Computed values

Q: What does BEEF-vdW give for BaSr$_{4}$Ca(101) surface (P4/mmm) (film thickness 13.3 Å)?
A: The N(E) within ~0.2 eV of E$_{F}$ is 1.505 states/eV per atom.

Q: What does HSE06 give for Mo$_{3}$Cr (Pm$\bar{3}$n)?
A: The N(E) within ~0.2 eV of E$_{F}$ is 0.272 states/eV per atom.